Computed values

La-Zn-Sn compound La₂Zn₃Sn₃ (Pmmm); r2SCAN; electrons per atom (filled shells, La 5d): 2.8; band centre from the Fermi level (filled shells, La 5d): -2.19 eV; electrons per atom (filled shells, La 4f): 0.2; band centre from the Fermi level (filled shells, La 4f): -1.27 eV; electrons per atom (filled shells, Zn 3d): 10; band centre from the Fermi level (filled shells, Zn 3d): -7.29 eV
Rh-In compound RhIn₃ (P4₂/mnm), Rh 3d level, reference: rhodium, in space group 225; r2SCAN; binding energy from the Fermi level: 307.26 eV; binding energy shift: 0.06 eV; initial state part of the shift: -0.34 eV; screening part of the shift: 0.40 eV
V₃Mo₃Si₂ (vanadium molybdenum silicide) (Pmm2); r2SCAN; plasma frequency: 3.33 eV; rms Fermi velocity: 3.94 ×10⁵ m/s; resistivity times mean free path: 18.1 ×10⁻¹⁶ Ω m²; lowest plasma frequency: 2.79 eV; highest plasma frequency: 3.88 eV; resistivity times mean free path along best axis: 13.3 ×10⁻¹⁶ Ω m²
YPdCu (P-6m2); r2SCAN; interband ε2 (3 eV): 12; interband ε2 (5 eV): 7.1
BaGeO₃(001) with a SrN₆(001) overlayer; r2SCAN+rVV10; work of separation: 0.57 J/m²; shortest distance across: 2.47 Å; interface dipole: 2.28 eV
La₂NiPt₃Ge₄ (lanthanum nickel platinum germanide) (P-4m2); r2SCAN; plasma frequency: 4.25 eV; rms Fermi velocity: 4.73 ×10⁵ m/s; resistivity times mean free path: 13.7 ×10⁻¹⁶ Ω m²; lowest plasma frequency: 2.17 eV; highest plasma frequency: 4.97 eV; resistivity times mean free path along best axis: 10.1 ×10⁻¹⁶ Ω m²
Mg₃PtAl₃Ge₂ (magnesium platinum aluminum germanide) (P-62m); r2SCAN, from the optical spectrum; plasma energy of the free electrons: 4.34 eV
Sr₃FeO (strontium iron oxide) (Pm-3m); LDA; magnetic moment: 0.46 μB/atom